First-principles data

bixbyite In2O3 (Ia-3, cubic), In-site vacancy neighboring N replacing O (VIn–NO) by HSE06 hybrid DFT → metastable transition level ε(4+/3+) measured from the VBM 1.78 eV, metastable transition level ε(4+/3+) measured down from the CBM 0.82 eV, metastable transition level ε(3+/2+) measured from the VBM 0.26 eV, metastable transition level ε(3+/2+) measured down from the CBM 2.35 eV, metastable transition level ε(2+/1+) measured from the VBM 2.41 eV, metastable transition level ε(2+/1+) measured down from the CBM 0.19 eV
In2TeSe2 (C2/m, monoclinic) by r2SCAN + SOC (remark: The undoped crystal's own electrons and holes change the coefficient by 10 μV/K or more up to 10¹⁸ per cm³ at 600 K and up to 10¹⁹ at 900 K, and the second set's often at heavier doping and lower temperature too. Those values, of which some even have their sign reversed, hang on the gap, and on giving electrons and holes the same relaxation time. r2SCAN usually makes a gap too narrow. HSE06 gives these bands a gap of 0.91 eV) → 600 K conductivity-to-relaxation-time ratio (undoped) 0.013 ×10¹⁸ per Ω m s, 900 K conductivity-to-relaxation-time ratio (undoped) 0.19 ×10¹⁸ per Ω m s
KGeNbO5 (C2/c, monoclinic) by r2SCAN meta-GGA → hull distance 20 meV atom⁻¹, cohesion energy 5.57 eV/atom, theoretical density 4.29 g cm⁻³
Ca3GeN3 (R-3, rhombohedral) by r2SCAN meta-GGA → energy separation ΔE to the next valence band 0.92 eV
Cu5O (I4/mmm, tetragonal) by r2SCAN meta-GGA → K0 89 GPa
In2Al3N5 (I-4m2) by DFT-LDA → calculated band gap 1.59 eV
C9H18N2O3S (P-1) by r2SCAN+rVV10 shifted to the HSE06 gap → direct-transition absorption onset at α = 1 × 10⁴ cm⁻¹ 6.29 eV, calculated onset energy in excess of the band gap Eg 0.41 eV, direct-transition absorption onset at α = 10 × 10⁴ cm⁻¹ 6.36 eV, optical absorption coefficient for vertical transitions at a wavelength of 589 nm 0.00 per μm, ideal PCE at 0.5 μm absorber thickness (direct transitions only) 0.0 %
Ni2PdSi (Cmcm) by r2SCAN meta-GGA → ε2^inter(0.5 eV) 58, ε2^inter(0.75 eV) 41, ε2^inter(1 eV) 29, ε2^inter(1.25 eV) 23, ε2^inter(1.5 eV) 23, ε2^inter(2 eV) 18
AlB2N2P (I-4m2, tetragonal) by r2SCAN meta-GGA (remark: doubtful: two programs disagree under PBEsol) → lattice thermal conductivity κL along c at 300 K 26.46 W/m·K
Ru2FeGa (Fm-3m, cubic) by r2SCAN meta-GGA → average net Bader charge per Ru atom -0.52 e, average net Bader charge per Fe atom 0.61 e, average net Bader charge per Ga atom 0.44 e
Sc8RhPd2 (C2/m) by r2SCAN meta-GGA → hyperbolic window width 0.00 eV, mean interband ε″ (800–2500 nm) 33
TiO(CO3) (P212121, orthorhombic) by r2SCAN+rVV10 → mean atomic volume 10.7 Å3/atom